compound & space group & functional & result \\
\hline
Ce3MgAlS7 & P63 & DFT-r2SCAN & cell volume 543.8 Å³; number of formula units Z 2 \\
CsGdZnSe3 & Cmcm & PBE+U & cell volume (24 atoms) 766.8 Å³ \\
BeHgSi2P4 & I-4 & DFT-PBEsol & cell volume 297.1 Å³; number of atoms in the cell 16; volume per atom 18.57 Å³ \\
Ca2HgF6 & Immm & PET-MAD-S 1.6 (machine-learned potential) & cell volume 247.9 Å³; number of atoms in the cell 18; volume per atom 13.77 Å³ \\
Pt7Ni & Fm-3m & DFT-r2SCAN & cell volume (32 atoms) 475.4 Å³ \\
Ag3ZnIn2 & P4/mmm & rMS-RPBEl & cell volume (6 atoms) 112.9 Å³ \\
Cd2Si & Fm-3m & MS-PBEl & cell volume (12 atoms) 265.3 Å³; volume per atom 22.11 Å³ \\
Y2AlN3 & Immm & DFT-r2SCAN & cell volume (Z = 2) 152.9 Å³; volume per atom 12.74 Å³ \\
YScAlInN4 & Cm & PET-MAD-S 1.6 (machine-learned potential) & cell volume 192.4 Å³; number of formula units Z 2 \\
SmAg2Ge2 & I4/mmm & DFT-r2SCAN & cell volume (10 atoms) 199.6 Å³ \\
ZrNb2N & P4/nmm & DFT-HSE06 & cell volume (8 atoms) 121.9 Å³ \\
anti-K2NiF4-type K4OBr2 & - & DFT-r2SCAN & cell volume (14 atoms) 436.7 Å³ \\